Compound & Theory & Remark & Work function of the parted electrode [eV] \\
\hline
film of largely disordered Zr₃La on amorphous HfSiO₄, with 4.5 interfacial O atoms per nm² & r²SCAN & a learned potential made the glass & 2.804 \\